Calculated properties

Formula	Space group	Method	Result
TbRu2CP	Cmcm	r2SCAN	energy above the convex hull 0.0 meV/atom; N(E_F) 0.30 per eV per atom; bare linear specific-heat coefficient γ_b 3.60 mJ/(mol K²); crystallographic density D_x 9.20 g/cm³
K4CePa3O12	Im-3m	r2SCAN	energy above the convex hull 49 meV/atom; E_coh per atom 6.19 eV/atom; N(E_F) 0.41 per eV per atom; bare linear specific-heat coefficient γ_b 19.2 mJ/(mol K²); crystallographic density D_x 5.92 g/cm³; ΔE_f with SOC -3.195 eV/atom
MnRh3S4	P-43m	r2SCAN	energy above the convex hull 284 meV/atom; E_coh per atom 4.35 eV/atom; N(E_F) 0.73 per eV per atom; bare linear specific-heat coefficient γ_b 13.76 mJ/(mol K²); crystallographic density D_x 5.23 g/cm³
SrPt12B6	R-3m	r2SCAN	energy above the convex hull 83 meV/atom; E_coh per atom 5.99 eV/atom; N(E_F) 0.30 per eV per atom; bare linear specific-heat coefficient γ_b 13.3 mJ/(mol K²); crystallographic density D_x 14.72 g/cm³; ΔE_f with SOC -0.315 eV/atom
SrCuIn2	Cmcm	r2SCAN	energy above the convex hull 75 meV/atom; E_coh per atom 3.01 eV/atom; N(E_F) 0.37 per eV per atom; bare linear specific-heat coefficient γ_b 3.52 mJ/(mol K²); crystallographic density D_x 6.42 g/cm³
Cu2Au	Pnma	r2SCAN	energy above the convex hull 8 meV/atom; E_coh per atom 3.78 eV/atom; N(E_F) 0.30 per eV per atom; bare linear specific-heat coefficient γ_b 2.13 mJ/(mol K²); crystallographic density D_x 13.21 g/cm³; ΔE_f with SOC -0.051 eV/atom
Sc12Co6Ge	Im-3	r2SCAN	energy above the convex hull 63 meV/atom; E_coh per atom 4.49 eV/atom; N(E_F) 0.41 per eV per atom; bare linear specific-heat coefficient γ_b 18.4 mJ/(mol K²); crystallographic density D_x 4.53 g/cm³
Ta10Ga6B	P-31m	r2SCAN	energy above the convex hull 8 meV/atom; E_coh per atom 6.46 eV/atom; N(E_F) 0.51 per eV per atom; bare linear specific-heat coefficient γ_b 20.4 mJ/(mol K²); crystallographic density D_x 13.71 g/cm³; ΔE_f with SOC -0.425 eV/atom
Sr4AmTi5O15	C2/m	r²SCAN+U	energy above the convex hull 3 meV/atom; N(E_F) 0.17 per eV per atom; bare linear specific-heat coefficient γ_b 10.2 mJ/(mol K²); crystallographic density D_x 5.95 g/cm³; ΔE_f with SOC -3.432 eV/atom
SrCaNi2	Amm2	r2SCAN	energy above the convex hull 86 meV/atom; E_coh per atom 3.30 eV/atom; N(E_F) 0.55 per eV per atom; bare linear specific-heat coefficient γ_b 5.16 mJ/(mol K²); crystallographic density D_x 4.25 g/cm³
Ni4GaSb12	Im-3	r2SCAN	energy above the convex hull 83 meV/atom; E_coh per atom 3.14 eV/atom; N(E_F) 0.55 per eV per atom; bare linear specific-heat coefficient γ_b 21.9 mJ/(mol K²); crystallographic density D_x 7.47 g/cm³; ΔE_f with SOC -0.077 eV/atom
Cu4AuGa	Pmmn	r2SCAN	energy above the convex hull 14 meV/atom; E_coh per atom 3.72 eV/atom; N(E_F) 0.29 per eV per atom; bare linear specific-heat coefficient γ_b 4.08 mJ/(mol K²); crystallographic density D_x 11.07 g/cm³; ΔE_f with SOC -0.083 eV/atom
Nb2IrB2	Immm	r2SCAN	energy above the convex hull 46 meV/atom; E_coh per atom 7.23 eV/atom; N(E_F) 0.49 per eV per atom; bare linear specific-heat coefficient γ_b 5.85 mJ/(mol K²); crystallographic density D_x 11.02 g/cm³; ΔE_f with SOC -0.757 eV/atom
YCoAl	Pnma	r2SCAN	energy above the convex hull 37 meV/atom; E_coh per atom 4.49 eV/atom; N(E_F) 0.41 per eV per atom; bare linear specific-heat coefficient γ_b 2.91 mJ/(mol K²); crystallographic density D_x 5.39 g/cm³
RhIrPt6	P4/mmm	r2SCAN	energy above the convex hull 51 meV/atom; E_coh per atom 5.79 eV/atom; N(E_F) 1.60 per eV per atom; bare linear specific-heat coefficient γ_b 30.24 mJ/(mol K²); crystallographic density D_x 20.34 g/cm³; ΔE_f with SOC 0.034 eV/atom
Ni2HfGe	P63/mmc	r2SCAN	energy above the convex hull 26 meV/atom; E_coh per atom 5.51 eV/atom; N(E_F) 0.73 per eV per atom; bare linear specific-heat coefficient γ_b 6.92 mJ/(mol K²); crystallographic density D_x 10.93 g/cm³; ΔE_f with SOC -0.625 eV/atom